Q: What does PET-OMat, quasi-harmonic to first order, at constant pressure, on a structure that the potential relaxed and DFT didn't give for Tb2Re2C3 in #12?
A: The heat capacity at constant pressure at 300 K by a learned potential is 139.3 J/(mol K).

Task: estimate the a learned potential, quasi-harmonic to first order, at constant pressure, on a structure that the potential relaxed and DFT didn't result for LaRu6Pd2Ga8 in #139.
Answer: heat capacity at constant pressure at 300 K by a learned potential 410 J/(mol K)

Task: estimate the PET-OMAD, quasi-harmonic to first order, at constant pressure (on a structure that the potential relaxed and DFT didn't) result for CaAgAs in #189.
Answer: heat capacity at constant pressure at 300 K by a learned potential 74.1 J/(mol K)

Q: What does a learned potential, quasi-harmonic to first order, at constant pressure, on a structure that the potential relaxed and DFT didn't give for Li3In in #225?
A: The heat capacity at constant pressure at 300 K by a learned potential is 92.0 J/(mol K).

Task: estimate the PET-OMAD, quasi-harmonic to first order, at constant pressure (on a structure that the potential relaxed and DFT didn't) result for Nb3SnB4 in #187.
Answer: heat capacity at constant pressure at 300 K by a learned potential 150.4 J/(mol K)

Task: estimate the a learned potential, quasi-harmonic to first order, at constant pressure, on a structure that the potential relaxed and DFT didn't result for Ho2InSnGe in #65.
Answer: heat capacity at constant pressure at 300 K by a learned potential 124.5 J/(mol K)

Q: What does a learned potential, quasi-harmonic to first order, at constant pressure, on a structure that the potential relaxed and DFT didn't give for ScPdSn in #190?
A: The heat capacity at constant pressure at 300 K by a learned potential is 72.9 J/(mol K).

Q: What does PET-MAD, quasi-harmonic to first order, at constant pressure (on a structure that the potential relaxed and DFT didn't) give for KBiTi2O6 in #25?
A: The heat capacity at constant pressure at 300 K by a learned potential is 201 J/(mol K).

Q: What does PET-OMAD, quasi-harmonic to first order, at constant pressure (on a structure that the potential relaxed and DFT didn't) give for NaPd3TlS2 in #166?
A: The heat capacity at constant pressure at 300 K by a learned potential is 166.6 J/(mol K).

Task: estimate the a learned potential, quasi-harmonic to first order, at constant pressure, on a structure that the potential relaxed and DFT didn't result for Zr5CuPb3 in #193.
Answer: heat capacity at constant pressure at 300 K by a learned potential 219.6 J/(mol K)

Q: What does PET-OMAD, quasi-harmonic to first order, at constant pressure (on a structure that the potential relaxed and DFT didn't) give for Rb4BeP2 in #166?
A: The heat capacity at constant pressure at 300 K by a learned potential is 166.6 J/(mol K).

Q: What does PET-OMAD, quasi-harmonic to first order, at constant pressure, on a structure that the potential relaxed and DFT didn't give for theta-tantalum nitride (TaN)?
A: The heat capacity at constant pressure at 300 K by a learned potential is 38.8 J/(mol K).
Measurements on TaN (phase not stated) find a heat capacity of 41 J/(mol K).

Q: What does a learned potential, quasi-harmonic to first order, at constant pressure, on a structure that the potential relaxed and DFT didn't give for Li2NiO3 in #12?
A: The heat capacity at constant pressure at 300 K by a learned potential is 108.0 J/(mol K).

Q: What does a learned potential, quasi-harmonic to first order, at constant pressure, on a structure that the potential relaxed and DFT didn't give for Sc3SnB in #221?
A: The heat capacity at constant pressure at 300 K by a learned potential is 109.0 J/(mol K).

Q: What does a learned potential, quasi-harmonic to first order, at constant pressure, on a structure that the potential relaxed and DFT didn't give for LaNbO4 (lanthanum niobate) in #141?
A: The heat capacity at constant pressure at 300 K by a learned potential is 117.0 J/(mol K).

Q: What does PET-OMat, quasi-harmonic to first order, at constant pressure (on a structure that the potential relaxed and DFT didn't) give for MgNiF4 in Cmmm?
A: The heat capacity at constant pressure at 300 K by a learned potential is 127.2 J/(mol K).

Q: What does PET-OMat, quasi-harmonic to first order, at constant pressure (on a structure that the potential relaxed and DFT didn't) give for FeVMoO7 in #146?
A: The heat capacity at constant pressure at 300 K by a learned potential is 189 J/(mol K).

Task: estimate the a learned potential, quasi-harmonic to first order, at constant pressure, on a structure that the potential relaxed and DFT didn't result for ordered CsI0.75Cl0.25 in #123.
Answer: heat capacity at constant pressure at 300 K by a learned potential 53.6 J/(mol K)

Task: estimate the PET-OMAD, quasi-harmonic to first order, at constant pressure, on a structure that the potential relaxed and DFT didn't result for YRhP in P63/mmc.
Answer: heat capacity at constant pressure at 300 K by a learned potential 70.2 J/(mol K)

Q: What does a learned potential, quasi-harmonic to first order, at constant pressure, on a structure that the potential relaxed and DFT didn't give for Li9Zn2P2F7 in #129?
A: The heat capacity at constant pressure at 300 K by a learned potential is 434 J/(mol K).

Task: estimate the a learned potential, quasi-harmonic to first order, at constant pressure, on a structure that the potential relaxed and DFT didn't result for Na7Pt3 in #186.
Answer: heat capacity at constant pressure at 300 K by a learned potential 246 J/(mol K)

Task: estimate the PET-MAD, quasi-harmonic to first order, at constant pressure, on a structure that the potential relaxed and DFT didn't result for LaTcSi3 in #107.
Answer: heat capacity at constant pressure at 300 K by a learned potential 114.5 J/(mol K)

Task: estimate the a learned potential, quasi-harmonic to first order, at constant pressure, on a structure that the potential relaxed and DFT didn't result for SmZn2Ge2 in #139.
Answer: heat capacity at constant pressure at 300 K by a learned potential 124.0 J/(mol K)

Task: estimate the PET-OMAD, quasi-harmonic to first order, at constant pressure (on a structure that the potential relaxed and DFT didn't) result for AuGa in Pnma.
Answer: heat capacity at constant pressure at 300 K by a learned potential 50.8 J/(mol K)

Q: What does PET-OMAD, quasi-harmonic to first order, at constant pressure (on a structure that the potential relaxed and DFT didn't) give for ScAl(BO3)2 in R-3?
A: The heat capacity at constant pressure at 300 K by a learned potential is 154 J/(mol K).

Q: What does PET-OMAD, quasi-harmonic to first order, at constant pressure (on a structure that the potential relaxed and DFT didn't) give for TiMoP4 in #8?
A: The heat capacity at constant pressure at 300 K by a learned potential is 129.0 J/(mol K).

Q: What does a learned potential, quasi-harmonic to first order, at constant pressure, on a structure that the potential relaxed and DFT didn't give for MoZn9 in C2/m?
A: The heat capacity at constant pressure at 300 K by a learned potential is 247 J/(mol K).

Q: What does a learned potential, quasi-harmonic to first order, at constant pressure, on a structure that the potential relaxed and DFT didn't give for MgNi3B2 in #180?
A: The heat capacity at constant pressure at 300 K by a learned potential is 121.8 J/(mol K).

Q: What does PET-OMAD, quasi-harmonic to first order, at constant pressure (on a structure that the potential relaxed and DFT didn't) give for TcSiP in #8?
A: The heat capacity at constant pressure at 300 K by a learned potential is 64.2 J/(mol K).

Q: What does a learned potential, quasi-harmonic to first order, at constant pressure, on a structure that the potential relaxed and DFT didn't give for Ba4Sn3 in I-43d?
A: The heat capacity at constant pressure at 300 K by a learned potential is 175.7 J/(mol K).

Q: What does a learned potential, quasi-harmonic to first order, at constant pressure, on a structure that the potential relaxed and DFT didn't give for NiGa5 in I4/mcm?
A: The heat capacity at constant pressure at 300 K by a learned potential is 147.6 J/(mol K).

Task: estimate the a learned potential, quasi-harmonic to first order, at constant pressure, on a structure that the potential relaxed and DFT didn't result for ScAuBe in #62.
Answer: heat capacity at constant pressure at 300 K by a learned potential 67.5 J/(mol K)